CaGe3HCl5 (P3m1) | r²SCAN | minimum CB to CB+1 separation ΔE_min around the CBM: 0.05 eV | minimum energy spacing between the highest and second-highest valence bands near the band edge: 0.00 eV | abs(Ec↑ − Ec↓): 0.00 eV | splitting between the spin-up and spin-down valence band maxima: 0.00 eV | average in-plane electron effective mass (r2SCAN): 0.07 m₀
Be2P2Se6 (R-3) | r2SCAN+rVV10 | minimum CB to CB+1 separation ΔE_min around the CBM: 0.27 eV | minimum energy spacing between the highest and second-highest valence bands near the band edge: 0.47 eV
cubic PaYBa2O6 (Fm-3m, cubic) | r²SCAN | minimum CB to CB+1 separation ΔE_min around the CBM: 0.53 eV | minimum energy spacing between the highest and second-highest valence bands near the band edge: 0.00 eV
orthorhombic BiLiO2 (Ibam, orthorhombic) | r²SCAN | minimum CB to CB+1 separation ΔE_min around the CBM: 0.00 eV | minimum energy spacing between the highest and second-highest valence bands near the band edge: 0.20 eV